{"compound": "monoclinic Ra3RuO6(11-3) surface", "space_group": "C2/m, no. 12", "method": "r2SCAN", "surface energy σ [J m⁻²]": 0.51}
{"compound": "pyrochlore lutetium titanate(110) surface", "method": "r2SCAN", "surface energy σ [J m⁻²]": 1.31}
{"compound": "orthorhombic TiAl2(100) surface", "space_group": "Cmmm, no. 65", "method": "r2SCAN", "surface energy σ [J m⁻²]": 1.89}
{"compound": "hexagonal Mg2Mn3O8(10-13) surface", "space_group": "P6_3mc, no. 186", "method": "r2SCAN", "remark": "may be polar", "surface energy σ [J m⁻²]": 1.48}
{"compound": "cubic nickel orthotitanate(100) surface", "space_group": "Fd-3m, no. 227", "method": "r²SCAN+U", "remark": "may be polar", "surface energy σ [J m⁻²]": 2.22}
{"compound": "Fe5SiB2", "space_group": "I4/mcm", "system": "(111) surface", "method": "r2SCAN", "surface energy σ [J m⁻²]": 2.47}
{"compound": "Sr2Pd", "space_group": "Pnma", "system": "(100) surface, ending in Sr over Sr and Pd", "method": "r2SCAN", "surface energy σ [J m⁻²]": 0.48}
{"compound": "tetragonal thorium sesquiselenide(001) surface", "space_group": "P4_2/nmc, no. 137", "method": "r2SCAN", "surface energy σ [J m⁻²]": 0.55}
{"compound": "tetragonal VMn5Ga4(110) surface", "space_group": "P4/mmm, no. 123", "system": "film 6.0 angstroms in thickness", "method": "r2SCAN", "remark": "doubtful: it includes the strain energy of another functional's geometry", "surface energy σ [J m⁻²]": 1.12}
{"compound": "cubic Ti4Sb3(411) surface", "space_group": "I-43d, no. 220", "method": "r2SCAN", "surface energy σ [J m⁻²]": 1.18}
{"compound": "monoclinic Li6Pd5As(30-1) surface", "space_group": "C2/m, no. 12", "method": "r2SCAN", "surface energy σ [J m⁻²]": 1.02}
{"compound": "orthorhombic molybdenum dioxide(110) surface", "space_group": "Pbcn, no. 60", "method": "r²SCAN+U", "surface energy σ [J m⁻²]": 1.24}
{"compound": "Rb2BiMoO4(PO4)", "space_group": "Ibca", "system": "(101) surface, ending in half a plane of O over O, half a plane of O and Rb", "method": "r2SCAN", "surface energy σ [J m⁻²]": 0.38}
{"compound": "monoclinic V5Pt(201) surface", "space_group": "C2/m, no. 12", "method": "r2SCAN", "surface energy σ [J m⁻²]": 2.80}
{"compound": "orthorhombic TiTaB2(111) surface", "space_group": "Amm2, no. 38", "method": "r2SCAN", "surface energy σ [J m⁻²]": 3.23}
{"compound": "Tl3NdSe3", "space_group": "P21/m", "system": "(101) surface", "method": "r²SCAN+rVV10", "surface energy σ [J m⁻²]": 0.23}